DFT-r2SCAN run on Os-Ir-Cu compound Os3Ir2Cu3 [R3m] finished: volume of the unit cell (hexagonal axes, 24 atoms) = 321.1 Å³
MACE-MPA-0 (machine-learned potential) run on Cd3SeTe2 [P-3m1] finished: volume of the conventional unit cell (6 atoms) = 163.1 Å³